We ran r²SCAN+rVV10 on MgSnF6 (R-3) and found that its unit-cell volume (hexagonal axes, 24 atoms) is 303.4 Å³.

We ran MACE-MPA-0 (machine-learned potential) on PdInSb (P4/nmm) and found that its unit cell volume is 141.0 Å³ and its number of formula units Z is 2.

We ran r²SCAN+rVV10 on wurtzite AlAs and found that its conventional cell volume (Z = 2) is 90.90 Å³ and its volume per atom is 22.73 Å³.

When CuGaAlPN4 (Pc) is calculated with r²SCAN, the unit cell volume is 164.2 Å³ and the number of atoms in the cell is 16.

We ran r²SCAN+D4 on C10H8N6 (P2_1/c) and found that its unit cell volume (48 atoms) is 467.3 Å³ and its volume per atom is 9.735 Å³.

When Sc2AlInTe6 (Cm) is calculated with rev-vdW-DF2, the unit cell volume is 606.3 Å³, the number of atoms in the cell is 20 and the volume per atom is 30.32 Å³.

We ran PET-OMat-S+D3(BJ) (machine-learned potential) on TiSnPtSe6 (Cm) and found that its cell volume (18 atoms) is 397.2 Å³.

We ran PBE on CdSnTe3 (R3m) and found that its unit cell volume (hexagonal axes, 15 atoms) is 463.2 Å³ and its volume per atom is 30.88 Å³.

When CSi3 (R3m) is calculated with PBEsol, the unit cell volume (hexagonal axes) is 169.8 Å³ and the number of atoms in the cell is 12.

We ran r²SCAN+rVV10 on Li3LaI6 (Amm2) and found that its unit cell volume (Z = 2) is 677.0 Å³.

When Kr (Fm-3m) is calculated with rVV10, the unit cell volume (4 atoms) is 168.6 Å³.

When V7Ge (Pm-3) is calculated with HSE06, the cell volume V is 104.9 Å³ and the number of formula units Z is 1.

We ran r²SCAN+rVV10 on Hf3Te5 (C2/m) and found that its cell volume V is 3681 Å³ and its number of atoms in the cell is 128.

We ran r²SCAN on Ba2Gd2Co6Si6I (I4/mmm) and found that its cell volume V (34 atoms) is 630.4 Å³.

We ran r²SCAN+U on Tl2U3TaO12 (P-1) and found that its unit cell volume is 337.5 Å³ and its number of atoms in the cell is 18.

We ran r²SCAN on MgZnO2 (Pna21) and found that its conventional cell volume is 188.8 Å³ and its number of formula units Z is 4.